Simulation summary

Rb2CdSnCl6 (rubidium cadmium tin chloride) [R-3]
functional: r2SCAN+rVV10 shifted to the HSE06 gap
long-wavelength limit of the optical refractive index n∞: 1.89
high-frequency relative permittivity: 3.56
index of refraction at 589 nm: 1.97
long-wavelength birefringence: 0.031
Δn(589 nm): 0.034
reciprocal dispersive power: 13

Fr2IBr [R-3m]
functional: r2SCAN shifted to the HSE06 gap+SOC
long-wavelength limit of the optical refractive index n∞: 1.70
high-frequency relative permittivity: 2.88
index of refraction at 589 nm: 1.73
long-wavelength birefringence: 0.004
Δn(589 nm): 0.004
reciprocal dispersive power: 28

BiSbS3 [Pnma]
functional: r2SCAN+rVV10 shifted to the HSE06 gap
long-wavelength limit of the optical refractive index n∞: 3.28
high-frequency relative permittivity: 10.7
index of refraction at 589 nm: 4.02
long-wavelength birefringence: 0.297
Δn(589 nm): 0.429
direct absorption onset at α = 1 μm⁻¹: 2.06 eV

Li2CaSnS4 (lithium calcium tin sulfide) [I-42m]
functional: r2SCAN shifted to the HSE06 gap
long-wavelength limit of the optical refractive index n∞: 2.20
high-frequency relative permittivity: 4.84
index of refraction at 589 nm: 2.29
long-wavelength birefringence: 0.055
Δn(589 nm): 0.065
reciprocal dispersive power: 17

Rb3Cu2CoF9 (rubidium copper cobalt fluoride) [Cm]
functional: r2SCAN+U shifted to the HSE06 gap
long-wavelength limit of the optical refractive index n∞: 1.62
high-frequency relative permittivity: 2.61
index of refraction at 589 nm: 1.66
long-wavelength birefringence: 0.005
Δn(589 nm): 0.010
reciprocal dispersive power: 17

Cs-Bi compound CsBi [P2_1/c]
functional: r2SCAN shifted to the HSE06 gap+SOC
long-wavelength limit of the optical refractive index n∞: 3.40
high-frequency relative permittivity: 11.6
index of refraction at 589 nm: 2.32
long-wavelength birefringence: 1.285
Δn(589 nm): 0.902
direct absorption onset at α = 1 μm⁻¹: 0.64 eV

UO2(NO3)2·6H2O [Cmc2_1]
functional: r2SCAN+rVV10 shifted to the HSE06 gap
long-wavelength limit of the optical refractive index n∞: 1.61
high-frequency relative permittivity: 2.59
index of refraction at 589 nm: 1.63
long-wavelength birefringence: 0.081
Δn(589 nm): 0.092
reciprocal dispersive power: 42
measured: refractive index 1.4967 (orthorhombic, at 589 nm, 298 K)

LiYb(CO3)2 [C2/c]
functional: r2SCAN shifted to the HSE06 gap
long-wavelength limit of the optical refractive index n∞: 1.74
high-frequency relative permittivity: 3.03
index of refraction at 589 nm: 1.78
long-wavelength birefringence: 0.214
Δn(589 nm): 0.251
reciprocal dispersive power: 21

Cs2Li2HfPo4 [C222]
functional: r2SCAN+rVV10 shifted to the HSE06 gap
long-wavelength limit of the optical refractive index n∞: 2.35
high-frequency relative permittivity: 5.54
index of refraction at 589 nm: 2.60
long-wavelength birefringence: 0.028
Δn(589 nm): 0.059
direct absorption onset at α = 1 μm⁻¹: 2.70 eV

Rb3PdF5 (rubidium palladium fluoride) [P4/mbm]
functional: r2SCAN shifted to the HSE06 gap
long-wavelength limit of the optical refractive index n∞: 1.52
high-frequency relative permittivity: 2.30
index of refraction at 589 nm: 1.53
long-wavelength birefringence: 0.017
Δn(589 nm): 0.019
reciprocal dispersive power: 61

CoFe3(PO4)4 [Pm]
functional: r2SCAN+U shifted to the HSE06 gap
long-wavelength limit of the optical refractive index n∞: 1.88
high-frequency relative permittivity: 3.53
index of refraction at 589 nm: 1.96
long-wavelength birefringence: 0.136
Δn(589 nm): 0.184
reciprocal dispersive power: 12

C12H4N2S2 [P-1]
functional: r2SCAN+rVV10 shifted to the HSE06 gap
long-wavelength limit of the optical refractive index n∞: 2.18
high-frequency relative permittivity: 4.76
index of refraction at 589 nm: 2.43
long-wavelength birefringence: 0.866
Δn(589 nm): 1.337
direct absorption onset at α = 1 μm⁻¹: 1.08 eV